DFT results

Q: What does r2SCAN+rVV10 give for orthorhombic arsenic pentasulfide (As2S5) (Fdd2)?
A: The total magnetic moment per formula unit is 0.00 μB.

Q: What does GGA-PBEsol give for hexagonal Al3Nb2Hf3 (P63/mcm)?
A: The total spin moment is 0.00 μB per formula unit.

Task: estimate the GGA-PBEsol result for orthorhombic NiFe2 (Cmcm).
Answer: total magnetic moment 5.48 μB/formula unit

Q: What does GGA-PBE give for TlInTe2 (I-4m2)?
A: The net magnetic moment is 0.00 μB/formula unit.

Task: estimate the r²SCAN result for NbNiAs (Pnma).
Answer: net magnetic moment 0.00 μB per formula unit

Q: What does r²SCAN give for monoclinic NpKF5 (C2/c)?
A: The total spin moment per formula unit is 0.00 μB.

Task: estimate the r²SCAN result for trigonal Al2Co8MoTi (P3m1) (remark: another spin order may be lower).
Answer: net magnetic moment 13.38 μB per formula unit

Q: What does SCAN give for trigonal MoCoTa (P3m1) (remark: another spin order may be lower)?
A: The magnetic moment per formula unit is 2.23 μB.

Task: estimate the AM05 result for Ag3CuRu2 (Amm2) (remark: another spin order may be lower).
Answer: net magnetic moment 0.71 μB/formula unit

Q: What does LDA give for tetragonal Pt2NbMn (P4/mmm)?
A: The net moment is 1.75 μB/formula unit.

Task: estimate the r2SCAN+U result for triclinic Np4LiO12 (P-1).
Answer: magnetic moment per formula unit 1.00 μB

Q: What does r²SCAN give for rhombohedral RuSr3IO9 (R-3) (remark: the magnetic order is undecided)?
A: The total spin moment per formula unit is 0.00 μB.

Task: estimate the GGA-PBEsol result for cubic ZnAuRuV (F-43m) (remark: another spin order may be lower).
Answer: magnetic moment per formula unit 1.29 μB

Task: estimate the r2SCANh result for LuGa24Al7N32 (P1).
Answer: total spin moment 0.00 μB/formula unit

Q: What does r2SCAN+SOC give for tetragonal MoK2Cl4Br2 (I4/mmm) (remark: another spin order may be lower)?
A: The magnetic moment per formula unit is 1.99 μB.

Q: What does r2SCAN+rVV10 give for monoclinic ZrGaBiO5 (Cc)?
A: The net magnetic moment is 0.00 μB/formula unit.

Q: What does vdW-DF-cx give for Ta5Fe (P4/mmm)?
A: The net magnetisation is 0.37 μB per formula unit.

Task: estimate the r²SCAN result for Ca6Ga2O (P21/c).
Answer: magnetic moment 1.96 μB/formula unit

Q: What does r2SCAN+rVV10 give for triclinic C18H12CrN3O2 (P-1)?
A: The total spin moment per formula unit is 1.00 μB.

Q: What does r²SCAN give for Si4ON4 (Pmm2)?
A: The total spin moment is 0.00 μB/formula unit.

Q: What does GGA-PBE give for orthorhombic silver tellurate (Ag2TeO4) (Fddd)?
A: The magnetic moment is 0.00 μB/formula unit.

Task: estimate the GGA-PBEsol result for Co3Zn3C (Fd-3m).
Answer: total spin moment 0.00 μB per formula unit

Q: What does r2SCAN+rVV10 give for orthorhombic BiCaI (Cmcm)?
A: The net moment per formula unit is 0.00 μB.

Q: What does HSEsol give for rhombohedral Ti3La4O12 (R-3)?
A: The net magnetic moment is 0.00 μB/formula unit.